Simulation summary

Task: estimate the r²SCAN+rVV10 result for Cd(NH3)2Cl2 (C2/m, No. 12).
Answer: volume of the conventional unit cell 260.5 Å³ and number of formula units Z 2

Task: estimate the PBEsol result for PtCuAl2 (I-4m2, No. 119).
Answer: volume of the conventional unit cell 108.9 Å³ and number of formula units Z 2

Task: estimate the optB88-vdW result for NbW2Al5 (P4/mmm).
Answer: volume of the conventional unit cell (8 atoms) 125.5 Å³

Q: What does PBEsol give for ordered In0.4Ga0.6As (R3m, No. 160)?
A: The volume of the conventional unit cell (hexagonal axes) is 745.6 Å³, the number of atoms in the cell is 30 and the volume per atom is 24.85 Å³.

Q: What does PET-OMAD-S (machine-learned potential) give for RuGa2 (I4/mmm, No. 139)?
A: The volume of the conventional unit cell is 82.94 Å³ and the number of formula units Z is 2.

Task: estimate the r2SCAN result for Nb4VTe4 (I4/m, No. 87).
Answer: volume of the conventional unit cell 417.2 Å³ and number of atoms in the cell 18

Q: What does LDA give for Ni7AlP (Pmmm)?
A: The volume of the conventional unit cell (18 atoms) is 191.3 Å³.

Task: estimate the r2SCAN result for AuSnO4 (Cmmm, No. 65).
Answer: volume of the conventional unit cell (12 atoms) 144.0 Å³

Q: What does PBEsol give for Ni3Cu3Sn2 (R3m, No. 160)?
A: The volume of the conventional unit cell (hexagonal axes) is 314.1 Å³ and the number of formula units Z is 3.

Q: What does SCAN give for Hf6Ga2N (Fm-3m, No. 225)?
A: The volume of the conventional unit cell is 641.8 Å³ and the number of formula units Z is 4.

Q: What does revPBE give for SrMgSnSe4 (Fdd2, No. 43)?
A: The volume of the conventional unit cell (224 atoms) is 6953 Å³.

Task: estimate the r²SCAN+U result for BaCoO2 (P3121).
Answer: volume of the conventional unit cell 202.0 Å³, number of formula units Z 3 and volume per atom 16.83 Å³

Q: What does r²SCAN+SOC give for FrK3Br4 (Cmmm, No. 65)?
A: The volume of the conventional unit cell (16 atoms) is 642.9 Å³.

Task: estimate the PBEsol result for Cd2Zn3Se5 (I-4m2).
Answer: volume of the conventional unit cell 490.6 Å³ and number of atoms in the cell 20

Task: estimate the MACE-MPA-0 (machine-learned potential) result for Si11C (Pm, No. 6).
Answer: volume of the conventional unit cell (12 atoms) 224.4 Å³

Task: estimate the r2SCAN result for Y2ScGaN4 (Pmm2, No. 25).
Answer: volume of the conventional unit cell 101.3 Å³, number of formula units Z 1 and volume per atom 12.66 Å³

Q: What does PBEsol give for Au2CuIn3Sn6 (Cm, No. 8)?
A: The volume of the conventional unit cell is 593.4 Å³ and the number of formula units Z is 2.

Task: estimate the r²SCAN+U result for NiGeO2 (C2/m, No. 12).
Answer: volume of the conventional unit cell 182.4 Å³, number of atoms in the cell 16 and volume per atom 11.40 Å³

Q: What does HSE06+D3 give for CFN (Imm2) (remark: doubtful: two programs disagree under rVV10)?
A: The volume of the conventional unit cell (Z = 2) is 102.0 Å³.

Task: estimate the r2SCAN result for ZrWC (P3m1, No. 156).
Answer: volume of the conventional unit cell (3 atoms) 43.25 Å³ and volume per atom 14.42 Å³

Q: What does r2SCAN give for Nb4RuPt3 (I4/mmm, No. 139)?
A: The volume of the conventional unit cell (Z = 2) is 256.5 Å³ and the volume per atom is 16.03 Å³.

Task: estimate the PBE result for UMnB4 (Cmmm, No. 65).
Answer: volume of the conventional unit cell 227.0 Å³ and number of atoms in the cell 24

Task: estimate the r2SCAN result for KHg3 (Pm-3m).
Answer: volume of the conventional unit cell 119.3 Å³ and number of formula units Z 1

Task: estimate the r2SCAN result for MnNi2PtN (P4/mmm, No. 123).
Answer: volume of the conventional unit cell (5 atoms) 56.35 Å³ and volume per atom 11.27 Å³

Q: What does HSE06 give for KTlH2Br4 (I422, No. 97)?
A: The volume of the conventional unit cell is 466.3 Å³ and the number of formula units Z is 2.

Task: estimate the PBEsol result for NaCuAgPS4 (I-4, No. 82).
Answer: volume of the conventional unit cell (16 atoms) 318.2 Å³

Task: estimate the r2SCAN result for Ba3Sr4Mg (P4/mmm, No. 123).
Answer: volume of the conventional unit cell 445.2 Å³, number of atoms in the cell 8 and volume per atom 55.65 Å³

Task: estimate the rVV10 result for Al4S4IClBr2 (P1, No. 1).
Answer: volume of the conventional unit cell 324.3 Å³ and number of atoms in the cell 12

Q: What does SevenNet-l3i5 (machine-learned potential) give for IrCo6 (R-3m, No. 166)?
A: The volume of the conventional unit cell (hexagonal axes, 21 atoms) is 247.1 Å³.

Task: estimate the PET-MAD-S 1.6 (machine-learned potential) result for K2HgSe (Fm-3m, No. 225).
Answer: volume of the conventional unit cell 498.3 Å³, number of formula units Z 4 and volume per atom 31.15 Å³

Q: What does GFN1-xTB (tight binding) give for Bi2Te3 (R-3m, No. 166)?
A: The volume of the conventional unit cell (hexagonal axes, 15 atoms) is 453.4 Å³ and the volume per atom is 30.23 Å³.

Q: What does BLYP give for PtAs2 (Pa-3, No. 205)?
A: The volume of the conventional unit cell (12 atoms) is 237.2 Å³ and the volume per atom is 19.77 Å³.